Calculated properties

compound; method; remark; result
GeTe (111) (Fm-3m) on SbI3 (0001) (R-3); r2SCAN+rVV10; -; "work of separation 0.31 J/m²; smallest cross-interface atomic separation 3.39 Å; potential step due to the interface dipole 0.19 eV"
Cr (100) (Im-3m) on ZrN (100) (Fm-3m); r2SCAN+rVV10; -; "work of separation 1.82 J/m²; smallest cross-interface atomic separation 2.21 Å; work function difference (Cr minus ZrN) 1.66 eV"
Zr (10-10) (P6_3/mmc) on CsPbF3 (100) (Pm-3m); r2SCAN+rVV10; this method failed a lab check: work of separation; work of separation 2.03 J/m²
NiAl (110) (Pm-3m) on Co2MnSi (110) (Fm-3m); r2SCAN+rVV10; -; "work of separation 4.36 J/m²; smallest cross-interface atomic separation 2.44 Å; work function difference (NiAl minus Co2MnSi) 0.0319 eV"